First-principles data

| crystal | symmetry | case | method | remark | result |
|---|---|---|---|---|---|
| MgVI4 | R-3m | +3.6% uniaxial strain along [11-20], other dimensions held | PET-OMat-S+D3(BJ) (machine-learned potential) | - | lowest optical phonon frequency at Γ (imaginary shown as negative) 11.98 cm^-1 |
| BaB2SiTe6 | P1 | with the lattice vectors of BaB2SiSe6 | PET-MAD-S 1.6 (machine-learned potential) | - | lowest optical phonon frequency at Γ (imaginary shown as negative) 69.73 cm^-1 |
| CB4Cl6O | R3m | - | MACE-MPA-0+D3(BJ) (machine-learned potential) | doubtful: it relaxed to a cell whose proportions differ from the given one's by over 8% | lowest optical phonon frequency at Γ (imaginary shown as negative) -29.31 cm^-1 |
| CsScO2 | P63/mmc | on the lattice of CsLuO2 | HSE | - | lowest optical phonon frequency at Γ (imaginary shown as negative) -26.99 cm^-1 |
| SrGaPO | P3m1 | - | PET-MAD-S 1.6 (machine-learned potential) | - | lowest optical phonon frequency at Γ (imaginary shown as negative) 109.1 cm^-1; mean phonon thermal conductivity κ_ph at a temperature of 300 K 9.858 W/mK; κ_L (⊥ c, 300 K) 10.55 W/mK; c-axis κ_lat at 300 K 8.465 W/mK; mean κ_lat of the monoisotopic crystal at T = 300 K 9.969 W/mK |
| Pb3SnS4 | Amm2 | - | r²SCAN | - | lowest optical phonon frequency at Γ (imaginary shown as negative) -63.64 cm^-1; orientationally averaged electronic relative permittivity ε_r,∞ 12.28; directionally averaged long-wavelength refractive index 3.505 |
| HfMoGe4 | C2/m | - | GGA-PBEsol | - | lowest optical phonon frequency at Γ (imaginary shown as negative) 127.4 cm^-1 |
| ZnAlSbTe | R3m | +1% uniaxial strain along [1-100] | GGA-PBEsol | - | lowest optical phonon frequency at Γ (imaginary shown as negative) 43.57 cm^-1 |
| Pb2MoWO8 | I-4 | - | PET-MAD-S 1.6 (machine-learned potential) | - | lowest optical phonon frequency at Γ (imaginary shown as negative) 57.47 cm^-1 |
| Ti2NbC2Si | P63mc | - | GGA-PBEsol | - | lowest optical phonon frequency at Γ (imaginary shown as negative) 85.87 cm^-1; ab-plane electron-phonon resistivity at 300 K 14.15 micro-ohm cm; phonon-induced electrical resistivity in the c direction at 300 K 29.06 micro-ohm cm; electron-phonon mass enhancement parameter λ 0.268; electron MFP at 300 K 11.06 nm |
| ordered Cs0.5Na0.5S | Imm2 | - | GGA-PBEsol | - | lowest optical phonon frequency at Γ (imaginary shown as negative) 81.80 cm^-1; orientationally averaged electronic relative permittivity ε_r,∞ 3.160; directionally averaged long-wavelength refractive index 1.778 |
| Li2TlSbBr6 | R-3 | - | optB88-vdW | - | lowest optical phonon frequency at Γ (imaginary shown as negative) 31.03 cm^-1 |
| MoAg2Cu | I4/mmm | - | GGA-PBEsol | - | lowest optical phonon frequency at Γ (imaginary shown as negative) 136.4 cm^-1 |
| Ba2Mg2P2O | P6_3/mmc | - | r²SCAN | - | lowest optical phonon frequency at Γ (imaginary shown as negative) 49.14 cm^-1; mean phonon thermal conductivity κ_ph at a temperature of 300 K 4.986 W/mK; κ_L (⊥ c, 300 K) 5.370 W/mK; c-axis κ_lat at 300 K 4.218 W/mK; mean κ_lat of the monoisotopic crystal at T = 300 K 5.049 W/mK |
| β-cristobalite silica | I-42d | +4.5% biaxial (110) strain at constant perpendicular cell length | r²SCAN | - | lowest optical phonon frequency at Γ (imaginary shown as negative) 97.83 cm^-1 |
| tin sesquioxide | C2/m | - | HSE06+D3(BJ) | - | lowest optical phonon frequency at Γ (imaginary shown as negative) 73.63 cm^-1 |
| Y2Ag | I4/mcm | - | vdW-DF3-opt1 | - | lowest optical phonon frequency at Γ (imaginary shown as negative) 55.47 cm^-1 |
| Zr2CoSi2 | C2/m | uniaxial [100] strain of -3% | PET-OMat-S (machine-learned potential) | - | lowest optical phonon frequency at Γ (imaginary shown as negative) 128.1 cm^-1 |
| Ca8Cd3Ag | P422 | - | r²SCAN | - | lowest optical phonon frequency at Γ (imaginary shown as negative) 12.54 cm^-1 |
| V5Ru | Cmmm | under biaxial strain of +1.5% in the (100) plane | PET-OMAD-S (machine-learned potential) | - | lowest optical phonon frequency at Γ (imaginary shown as negative) 202.7 cm^-1 |
| Zn5S3SeTe | R3m | under biaxial strain of -1.5% in the (10-10) plane | Stillinger-Weber (force field) | - | lowest optical phonon frequency at Γ (imaginary shown as negative) 49.66 cm^-1 |
| BaMgO2 | P4/nmm | - | MACE-MPA-0 (machine-learned potential) | - | lowest optical phonon frequency at Γ (imaginary shown as negative) 75.71 cm^-1 |
| BaSr3Ni4Si4 | I4mm | at 3 GPa | GGA-PBEsol | - | lowest optical phonon frequency at Γ (imaginary shown as negative) 86.18 cm^-1 |
| PtNiGe2Si2 | R-3m | - | MACE-MPA-0 (machine-learned potential) | - | lowest optical phonon frequency at Γ (imaginary shown as negative) 33.81 cm^-1 |
| Ga5N3As2 | R3m | at a pressure of 7.5 GPa | MACE-MPA-0 (machine-learned potential) | doubtful: it relaxed to a cell whose proportions differ from the given one's by over 8% | lowest optical phonon frequency at Γ (imaginary shown as negative) 14.05 cm^-1 |
| Be2CdZnTe4 | P3m1 | - | GGA-PBEsol | - | lowest optical phonon frequency at Γ (imaginary shown as negative) 27.73 cm^-1; orientationally averaged electronic relative permittivity ε_r,∞ 8.130; directionally averaged long-wavelength refractive index 2.851 |
| SrCu2Al | P6_3/mmc | - | PET-OMat-S (machine-learned potential) | - | lowest optical phonon frequency at Γ (imaginary shown as negative) 42.18 cm^-1 |
| Ga3N2As | P3m1 | - | r²SCAN | - | lowest optical phonon frequency at Γ (imaginary shown as negative) 70.86 cm^-1 |
| In2Al2AsSb3 | Pmm2 | - | PET-OMAD-S (machine-learned potential) | - | lowest optical phonon frequency at Γ (imaginary shown as negative) 40.15 cm^-1 |
| LaCu4Pd | F-43m | - | HISS | - | lowest optical phonon frequency at Γ (imaginary shown as negative) 78.75 cm^-1 |
| lead dioxide | Pnma | - | r²SCAN | - | lowest optical phonon frequency at Γ (imaginary shown as negative) 52.37 cm^-1 |
| La2CoSn | R3m | - | HSE | - | lowest optical phonon frequency at Γ (imaginary shown as negative) 100.9 cm^-1 |